| compound | space group | functional | conduction-band effective mass [m_0] |
|---|---|---|---|
| Sn2TeSe2S4 | C2, monoclinic | SCAN | 0.52 |
| columbite-type MgV2O6 | Pbcn, orthorhombic | r2SCAN meta-GGA | 5.70 |
| Fr2SeBr4 | I4/mmm | r2SCAN+rVV10 | 0.78 |
| K2BaBr6 | P-1, triclinic | r2SCAN+rVV10 | 6.70 |
| BaCaMgP2 | Cmc21, orthorhombic | r2SCAN+rVV10 | 0.39 |
| ZrTeO5 | C2/c, monoclinic | r2SCAN meta-GGA | 0.53 |
| Mg2La3LuO8 | Amm2, orthorhombic | MGGAC | 0.55 |
| Sr3Mn2O6 | I4/mmm, tetragonal | r2SCAN+U | 1.10 |
| Rb2SOF4 | Cmcm | r2SCAN meta-GGA | 3.00 |
| Sn2Ge2RuP4 | P1, triclinic | SG4 | 0.17 |
| CoTi(PO4)2 | P-1, triclinic | r2SCAN+U | 13.00 |
| CuHg2AlTe4 | I-4, tetragonal | r2SCAN+D3(BJ)-ATM | 0.05 |
| BaPb2O3 | Immm, orthorhombic | r2SCAN+rVV10 | 0.29 |
| C15H13ClN2O | P21 | r2SCAN+rVV10 | 10.00 |
| FeAs4 | C2/c, monoclinic | r2SCAN meta-GGA | 0.66 |
| SrCaO2 | R-3m | r2SCAN meta-GGA | 0.54 |